Calculations on monoclinic Au3Ag2MgSc in C2 with MACE-MPA-0 (machine-learned potential) yield a volume of the conventional unit cell (Z = 2) of 266.9 Å³ and a volume per atom of 19.06 Å³. With MACE-MPA-0 (machine-learned potential), we obtain for trigonal BiCaAsO6 in P312 a volume of the conventional unit cell (Z = 1) of 122.6 Å³. With r2SCAN meta-GGA, we obtain for hexagonal LaCa2Si6 in P6/mmm a volume of the conventional unit cell of 188.4 Å³ and a number of atoms in the cell of 9. With r2SCAN+rVV10, we obtain for monoclinic Ti4Hf2AlBiO16 in P2/c a volume of the conventional unit cell (48 atoms) of 505.0 Å³. With r2SCAN+rVV10, we obtain for B2 IrSc in Pm-3m a volume of the conventional unit cell of 32.82 Å³ and a number of atoms in the cell of 2. With r2SCAN+D4, we obtain for rhombohedral Tm4S3 in R-3m a volume of the conventional unit cell (hexagonal axes) of 451.9 Å³ and a number of atoms in the cell of 21. With r2SCAN+rVV10, we obtain for orthorhombic NbOCl2F in Cmc2_1 a volume of the conventional unit cell (20 atoms) of 428.0 Å³ and a volume per atom of 21.40 Å³. Calculations on Li5Pd in P-62m with DFT-LDA yield a volume of the conventional unit cell of 89.56 Å³ and a number of formula units Z of 1. Calculations on monoclinic Sn2Ba3As4 in P2/m with r2SCAN meta-GGA yield a volume of the conventional unit cell of 299.2 Å³ and a number of formula units Z of 1. Calculations on monoclinic Co3NaRb2F12 in C2/m with PBE+U yield a volume of the conventional unit cell of 569.2 Å³ and a number of atoms in the cell of 36. With DFT (PBE), we obtain for trigonal NaRbGeF6 in P3m1 a volume of the conventional unit cell (9 atoms) of 154.0 Å³ and a volume per atom of 17.11 Å³. With r2SCAN meta-GGA, we obtain for tetragonal Pb2Al4PtSc2 in I4/mmm a volume of the conventional unit cell of 366.7 Å³ and a number of atoms in the cell of 18. With DFT (PBEsol), we obtain for hcp lanthanum a volume of the conventional unit cell (2 atoms) of 69.07 Å³. With rev-vdW-DF2, we obtain for rhombohedral TaZrHfSe6 in R3 a volume of the conventional unit cell (hexagonal axes, Z = 3) of 639.5 Å³. With PET-OMat-S+D3(BJ) (machine-learned potential), we obtain for monoclinic Zn4HgS4Te in Cm a volume of the conventional unit cell of 438.9 Å³ and a number of formula units Z of 2. Calculations on tetragonal HfGe2Se2 in P4/nmm with r2SCAN+rVV10 yield a volume of the conventional unit cell of 200.3 Å³ and a number of atoms in the cell of 10. Calculations on rhombohedral Hg5Cd2S4Se3 in R3m with PET-OMat-S (machine-learned potential) yield a volume of the conventional unit cell (hexagonal axes, 42 atoms) of 1190 Å³. Calculations on Ti4Al2CN in P-3m1 with DFT (PBE) yield a volume of the conventional unit cell of 108.8 Å³ and a number of formula units Z of 1. With r2SCAN+U+rVV10, we obtain for tetragonal Fe2Sr3O5Br2 in I4/mmm a volume of the conventional unit cell (24 atoms) of 396.7 Å³. Calculations on trirutile magnesium antimonate with r2SCAN+rVV10 yield a volume of the conventional unit cell of 200.3 Å³ and a number of atoms in the cell of 18. With r2SCAN+rVV10, we obtain for CdZnMnTe3 in Imm2 a volume of the conventional unit cell of 373.1 Å³, a number of formula units Z of 2 and a volume per atom of 31.09 Å³. With DFT (PBEsol), we obtain for triclinic Al4GaScIn2O12 in P1 (remark: doubtful: it relaxed to a cell whose proportions differ from the given one's by over 8%) a volume of the conventional unit cell of 215.8 Å³ and a number of atoms in the cell of 20. Calculations on hexagonal RhSb in P6_3/mmc with r2SCAN+SOC yield a volume of the conventional unit cell (Z = 2) of 76.70 Å³ and a volume per atom of 19.17 Å³. With HSE06 hybrid DFT, we obtain for NpP in Fm-3m a volume of the conventional unit cell (8 atoms) of 180.4 Å³.